Simulation summary

With r2SCAN meta-GGA, we obtain for monoclinic RbNp(PO4)2 (C2/m, monoclinic) a b-axis hole mass mh,b of 4.5 m_0 and a m*h,a of 18 m_0.

With r2SCAN+U, we obtain for BaIn2TiF8 (P2/m) a b-axis hole mass mh,b of 0.67 m_0, a hole effective mass at 11° from the normal to the bc plane of 1.6 m_0 and a hole effective mass at 11° from the c axis of 8.1 m_0.

With r2SCAN meta-GGA, we obtain for NaAg2EuF8 (I422) an in-plane (ab) hole effective mass of 25 m_0 and a hole eff. mass (c direction) of 5.3 m_0.

With r2SCAN+U+rVV10, we obtain for monoclinic MnGe2Cl6 (C2/m, monoclinic) a b-axis hole mass mh,b of 2.0 m_0, a hole effective mass mh* at 28° from the (001) normal of 2.3 m_0 and an effective mass of holes in a direction inclined at 2° to [101] of 5.9 m_0.

Calculations on trigonal Ra3CaTa2O9 (P-3m1, trigonal) with r2SCAN meta-GGA yield an in-plane (ab) hole effective mass of 2.6 m_0 and a hole eff. mass (c direction) of 3.2 m_0.

Calculations on Rb2CrCl4 (Cmce) with r2SCAN+U+rVV10 yield a b-axis hole mass mh,b of 1.0 m_0, a hole eff. mass (c direction) of 1.0 m_0 and a m*h,a of 22 m_0.

Calculations on Ba3NdRu2O9 (P63/mmc) with r2SCAN meta-GGA yield an in-plane (ab) hole effective mass of 12 m_0 and a hole eff. mass (c direction) of 11 m_0.

Calculations on monoclinic P2Se (C2/m, monoclinic) with r2SCAN+rVV10 yield an effective mass of holes in a direction inclined at 12° to [101] of 0.22 m_0, a hole effective mass at 24° from the c axis of 1.3 m_0 and a b-axis hole mass mh,b of 2.2 m_0.

With r2SCAN+rVV10, we obtain for monoclinic RbCuPuCl5 (C2/c, monoclinic) a mh* (⊥ bc plane) of 10 m_0, a b-axis hole mass mh,b of 13 m_0 and a hole eff. mass (c direction) of 17 m_0.

Calculations on orthorhombic CaMg2CrN4 (Pmn21, orthorhombic) with r2SCAN meta-GGA yield a b-axis hole mass mh,b of 2.7 m_0, a m*h,a of 2.8 m_0 and a hole eff. mass (c direction) of 4.1 m_0.

Calculations on orthorhombic Y2MnGe4O12 (Cmme, orthorhombic) with r2SCAN+U yield a hole eff. mass (c direction) of 17 m_0 and a m*h,a of 28 m_0.

Calculations on tetragonal BiIn2S4 (P4/nnc, tetragonal) with r2SCAN+rVV10 yield an in-plane (ab) hole effective mass of 1.5 m_0 and a hole eff. mass (c direction) of 13 m_0.